compound, symmetry, theory, remark, result
trigonal Al₃AsNSb, P3m1, PBEsol, -, unit cell volume 239.9 Å³; number of atoms in the cell 12
orthorhombic LaO₃Y, Imma, MACE-MPA-0 (machine-learned potential), -, volume of the unit cell 316.5 Å³; number of atoms in the cell 20
monoclinic Br₃HgIK₂, P2₁, r2SCAN+rVV10, -, cell volume 510.9 Å³; number of atoms in the cell 14
rhombohedral F₃K₃O₃Te, R3, r2SCAN, doubtful: two programs disagree under PBEsol, "cell volume V (hexagonal axes, 30 atoms) 512.0 Å³"
tetragonal MnNi₄Pd₄, I4/mmm, r2SCAN, -, cell volume V (Z = 2) 233.6 Å³; volume per atom 12.98 Å³
monoclinic CuNb₂O₆, P2₁/c, r2SCAN, -, unit cell volume 206.6 Å³; number of formula units Z 2
trigonal CLu₂, P3̄m1, r2SCAN, -, unit cell volume (Z = 1) 62.78 Å³
wurtzite AlP, P6₃mc, GFN1-xTB (tight binding), -, cell volume 86.02 Å³; number of formula units Z 2